Calculations on In3Al2As2Sb3 (100) (space group Imm2) (6.7-Å-thick slab) with PBE yield a CBM depth below vacuum of 4.61 eV.
With PBE, we obtain for β-trisilicon tetranitride (0001) (5.8-Å-thick slab) a CBM depth below vacuum of 3.82 eV. Experiment gives Si3N4 (amorphous) a surface electron affinity of 2.1 eV.
Calculations on a slab model of the (10-10) surface of magnesium monoxide (MgO) (around 14 angstroms thick, outermost magnesium swapped out for cadmium) with LDA yield a CBM depth below vacuum of 4.41 eV.
Calculations on the (11-20) surface of Al2PSb (space group P3m1) (4.1 Å film) with PBE+D3(BJ) yield a CBM depth below vacuum of 3.79 eV.
Calculations on a sheet of As4P3Br3 (+2.4% uniaxial strain along a shortest lattice vector) with revTPSS (remark: doubtful) yield a CBM depth below vacuum of 4.67 eV.
With PBEsol, we obtain for a 2D form of diarsenic tritelluride (As2Te3) a CBM depth below vacuum of 3.74 eV.
With MS2, we obtain for a 2D form of molybdenum(IV) telluride (MoTe2) a CBM depth below vacuum of 3.78 eV.
Calculations on a 2D form of PtPI (biaxial strain ε_∥ = +4%) with r2SCAN (remark: doubtful) yield a CBM depth below vacuum of 4.07 eV.
Calculations on ordered CdSe0.5Te0.5 (11-20) (space group P3m1) (8.9-Å-thick slab) with SCAN yield a CBM depth below vacuum of 4.01 eV.
Calculations on a 2D form of Sb2SSeTe (bilayer, 0° twist, Te atop Se) with HSE03 (remark: doubtful) yield a CBM depth below vacuum of 5.57 eV.
With HSE06@PBE, we obtain for α-quartz silicon(IV) oxide (0001) (space group P3221) (9.1-Å-thick slab) a CBM depth below vacuum of 4.11 eV. Measurements on SiO2 (phase not stated) find a surface electron affinity of 0.9 eV.
Calculations on a sheet of 1T-HfSe2 (space group P-3m1) (2 layers) with PBEsol yield a CBM depth below vacuum of 5.16 eV.
With PBE, we obtain for a 2D form of lead monoselenide (PbSe) (space group Cmcm) (2L) a CBM depth below vacuum of 3.35 eV. Experimentally, PbSe (Fm-3m) has a surface electron affinity of 4.2 eV.
Calculations on the (010) face of hafnium(IV) silicate (HfSiO4) (space group Cmmm) (6.5-Å-thick slab) with LDA yield a CBM depth below vacuum of 5.84 eV.
With PBE, we obtain for wurtzite gallium monophosphide (11-20) (7.8-Å-thick slab) a CBM depth below vacuum of 3.80 eV. Experimentally, GaP (F-43m) has a surface electron affinity of 4 eV (300 K).
With rev-vdW-DF2, we obtain for a 2D form of GeSb2Se4 (remark: doubtful) a CBM depth below vacuum of 4.96 eV.
Calculations on a 2D form of ScSbSe2Te with PBE+D3(BJ) (remark: doubtful) yield a CBM depth below vacuum of 4.00 eV.
Calculations on a 2D form of WPBr with PW91 (remark: doubtful) yield a CBM depth below vacuum of 2.92 eV.
Calculations on the (11-20) surface of ScInAlN3 (space group P3m1) (9.4 Å film) with revPBE yield a CBM depth below vacuum of 3.41 eV.
Calculations on a 2D form of scandium trichloride (ScCl3) with PBE yield a CBM depth below vacuum of 4.28 eV.
With PBE, we obtain for monoclinic hafnium(IV) oxide (001) (10.3-Å-thick slab) a CBM depth below vacuum of 3.26 eV. As measured, HfO2 (phase not stated) has a surface electron affinity of 2.7 eV.
Calculations on a 2D form of BiSbSTe2 (2L, parallel orientation, Te eclipsing Te) with LDA (remark: doubtful) yield a CBM depth below vacuum of 5.82 eV.
With LDA, we obtain for ordered GeS0.5Se0.5 (010) (space group Cm) (3.8-Å-thick slab) a CBM depth below vacuum of 4.37 eV.
With PW91, we obtain for hexagonal diamond elemental silicon (11-20) (11.4-Å-thick slab passivated with hydrogen) a CBM depth below vacuum of 3.55 eV.